First-principles data

crystal, symmetry, method, remark, result
VW3Se8, Pmm2, optPBE-vdW, -, unit cell volume 258.5 Å³; number of formula units Z 1; volume per atom 21.54 Å³
MoMnGe, #62, DFT-PBEsol, -, cell volume V 163.6 Å³; number of formula units Z 4; volume per atom 13.63 Å³
KIF4, P2/c, PBE0, -, unit cell volume 250.2 Å³; number of atoms in the cell 12; volume per atom 20.85 Å³
PtPd3Bi8, #148, PET-OMAD-S (machine-learned potential), -, "cell volume V (hexagonal axes, 36 atoms) 908.3 Å³"
MnNiRhAl2, #107, DFT-r2SCAN, -, unit cell volume 130.0 Å³; number of atoms in the cell 10; volume per atom 13.00 Å³
Ti2MoPt, #123, DFT-HSE06, -, cell volume V (Z = 1) 61.94 Å³
zinc tetraphosphide (ZnP4), #92, DFT-r2SCAN, -, unit cell volume (Z = 4) 366.4 Å³
HfNbSe4, #115, DFT-PBEsol, -, conventional cell volume 131.3 Å³; number of formula units Z 1
TaZnAl2, #139, DFT-r2SCAN, -, cell volume V (8 atoms) 124.9 Å³
MgCdZn2O4, #156, MACE-MPA-0 (machine-learned potential), -, cell volume 214.3 Å³; number of formula units Z 2; volume per atom 13.39 Å³
Na3Au, #225, DFT-PBEsol, -, cell volume 379.3 Å³; number of atoms in the cell 16
Cu2TeS3, Cc, DFT-r2SCAN, -, unit cell volume 483.8 Å³; number of formula units Z 4; volume per atom 20.16 Å³
RbHTe, #26, r2SCAN+rVV10, -, cell volume V (Z = 2) 175.7 Å³
AuAgIn, #216, DFT (LDA), -, conventional cell volume 250.3 Å³; number of formula units Z 4; volume per atom 20.86 Å³
aluminium oxide (Al2O3), #169, DFT-r2SCAN, -, unit-cell volume (30 atoms) 360.9 Å³; volume per atom 12.03 Å³
W3Te4S2, P1, r2SCAN+rVV10, -, cell volume 213.1 Å³; number of formula units Z 1
SrPbFeNbO6, #216, DFT-r2SCAN, not the ground state; doubtful: two programs disagree under PBEsol, unit cell volume (40 atoms) 507.6 Å³; volume per atom 12.69 Å³
FeF3, Cmcm, r2SCAN+U, -, unit-cell volume (16 atoms) 183.0 Å³
Ni3CuAl4, P2/m, DFT-PBEsol, -, volume of the unit cell 97.46 Å³; number of atoms in the cell 8
K3Ru2Br9, #176, r2SCAN+rVV10, -, volume of the unit cell 803.6 Å³; number of atoms in the cell 28
Na2CdSnSSe3, #8, DFT-r2SCAN, -, unit cell volume (16 atoms) 472.2 Å³; volume per atom 29.51 Å³
Ba2TlO, #67, DFT-PBE, -, unit-cell volume 620.3 Å³; number of formula units Z 4; volume per atom 38.77 Å³
Ag2Te3, #166, DFT (LDA), -, "unit cell volume (hexagonal axes, Z = 3) 370.3 Å³"
Ag2SiTe3, #9, DFT-PBEsol, -, unit cell volume (Z = 4) 703.5 Å³
sphalerite (zinc(II) sulfide), -, PET-OMAD-S (machine-learned potential), -, volume of the conventional unit cell (Z = 4) 153.8 Å³; volume per atom 19.22 Å³
Co4Al3Ga, Im-3m, PET-OMat-S (machine-learned potential), -, unit cell volume 186.7 Å³; number of formula units Z 2
magnesium tungsten oxide (MgWO4), #88, WC, -, unit cell volume 261.0 Å³; number of formula units Z 4; volume per atom 10.87 Å³
SrLu2F8, #12, DFT-r2SCAN, -, cell volume V (Z = 2) 279.4 Å³
AgP6I, #2, DFT-r2SCAN, -, cell volume V 426.6 Å³; number of formula units Z 2
Sc3ZnO, #63, DFT-r2SCAN, -, unit cell volume (20 atoms) 332.2 Å³
CdSnHg2Se4, #31, DFT-HSE06, -, unit cell volume 501.0 Å³; number of formula units Z 2
LaGaF6, #225, DFT-HSE06, -, conventional cell volume (Z = 4) 602.9 Å³